DFT results

Ba2Sr8Mg (C2/m) by DFT (r2SCAN) → root-mean-square Fermi velocity 2.64 ×10⁵ m/s, largest intraband plasma frequency 1.54 eV